Formula; Symmetry; Method; Result
Ga₄Sn; C2/m; r2SCAN meta-GGA; "interband ε2 (0.5 eV) 93; interband ε2 (0.75 eV) 87; interband ε2 (1 eV) 97; interband ε2 (1.25 eV) 85; interband ε2 (1.5 eV) 50; interband ε2 (2 eV) 26"
Nb₂V₅Mo₄; P1̄; r2SCAN meta-GGA; "interband ε2 (3 eV) 22; interband ε2 (5 eV) 14"
PdAu2Sn2Sb2; C2/m; r2SCAN meta-GGA; "interband ε2 (3 eV) 10; interband ε2 (5 eV) 4.5"
Pd₃AgZn₄; Pmmm; r2SCAN meta-GGA; "interband ε2 (3 eV) 6.1; interband ε2 (5 eV) 5.9"